Calculated properties

Formula  Space group  System  Method  Remark  Result
BaGeTeO6  P-6c2  -  r²SCAN  signs depend on the cell's orientation  ionic Pockels tensor component r22^ion 0.39 pm/V
δ′-SrSiO3  -  Li_Sr, Wyckoff position 4e at (0.22, 0.1, 0.13)  DD-RSH-CAM  further charges may be stable  (0/−) charge transition level above the VBM 2.35 eV; (0/−) charge transition level below the CBM 6.41 eV
Fm-3m Al(111)/Fddd TiSi2(010)  -  -  r2SCAN+rVV10  -  interface separation energy 2.49 J m⁻²; shortest distance across the interface 2.50 Å; work function difference (film minus the substrate) -0.525 eV
Ta2Co2Rh  P4/mbm  -  r2SCAN + spin-orbit coupling  -  Co orbital moment for magnetization along the a axis 0.032 Bohr magnetons
CdTiN2  I-42d  lattice parameters set to ZnTiN2 values  PBEsol  -  bulk modulus 278 GPa
K2CaCuBr5  Cmc21  -  r2SCAN+rVV10  -  average Bader volume per K atom 21.0 Å³; average Bader volume per Ca atom 13.6 Å³; average Bader volume per Cu atom 15.8 Å³; average Bader volume per Br atom 38.4 Å³
Pnma BaI2(101)/C2/c Nb2O5(100)  -  -  r2SCAN+rVV10  -  interface separation energy 0.484 J m⁻²; shortest distance across the interface 2.64 Å; interface dipole Δ 0.00270 eV
pyrochlore Y2Ge2O7  Fd-3m  (110) surface  band alignment in G0W0 (on r2SCAN's bands)  -  surface ionization energy (G0W0) 7.17 eV; surface electron affinity χ at the G_0W_0 level 1.23 eV
BiScIrO6  P-31c  -  HSE06  -  computed direct gap Eg^dir 0.65 eV
Pt2HfSi  Cmcm  -  r²SCAN  -  bulk modulus 223 GPa
CsPbYCl6  P312  -  r2SCAN+rVV10  -  hull distance 58 meV atom⁻¹; cohesive energy (E_coh) 3.99 eV/atom; ρ_calc 3.23 g/cm³; E_form (SOC) -2.165 eV/atom
CaNiPdAs2  I-4m2  -  r²SCAN  -  absorption cross section per particle volume (C_abs/V) for a small sphere immersed in water, 400 to 700 nm 21 μm²/μm³; absorption cross section per particle volume (C_abs/V) for a small sphere immersed in water, 700 to 1350 nm 8.5 μm²/μm³
MgHg2ZnTe4  P-4m2  -  HSE06  -  softest optical mode frequency at q = 0 (negative if unstable) 25.26 cm^-1
Pd(O2)F2  P-1  -  r2SCAN+rVV10 and r2SCAN  -  conduction-band Fröhlich electron–phonon coupling constant 1.55; electron polaron binding energy 92 meV; electron polaron mass 3.1 m_e; Frohlich coupling strength for holes 2.17; binding energy of the hole polaron 131 meV; hole polaron effective mass 6.6 m_e
CuCoTeO6  Pc  -  r2SCAN+U  -  hull distance 11 meV atom⁻¹; ρ_calc 6.40 g/cm³; E_form (SOC) -1.016 eV/atom
HfSnO  P3m1  -  MACE-MPA-0 (machine-learned potential)  doubtful: it relaxed to a cell whose proportions differ from the given one's by over 8%  softest optical mode frequency at q = 0 (negative if unstable) 44.33 cm^-1
wurtzite CdO  -  biaxial ε∥ = +1.5%, (10-10) plane  r²SCAN  -  softest optical mode frequency at q = 0 (negative if unstable) 55.41 cm^-1
FeNiP  P4/nmm  -  PBEsol  -  total magnetic moment per atom 0.3 μB/atom
Sr2AlUS6  P21/c  -  r²SCAN  -  U spin moment magnitude (with SOC) 1.07 Bohr magnetons
LaNi3Ir2  Cmmm  Mössbauer signal from 193Ir nuclei  r²SCAN  -  Ir isomer shift relative to Ir metal 1.49 mm/s
melanothallite (Cu2OCl2)  -  -  HSE06  -  clamped-ion dielectric permittivity ε(∞) 3.91; refractive index 1.98; optical birefringence 0.086; reflectance in the transparent region below the gap 0.108; electronic polarizability αe 10.4 Å³ per formula unit
C5H6NO7V3  P21  -  r2SCAN+rVV10  -  effective mass of electrons 47.00 m_e
Cd2Zn2Se3Te  Pm  -  HSE06  -  E_f -0.7 eV/atom
RbKNaAs  P63mc  lattice parameters set to RbKNaSb values  PBEsol  -  softest optical mode frequency at q = 0 (negative if unstable) 41.37 cm^-1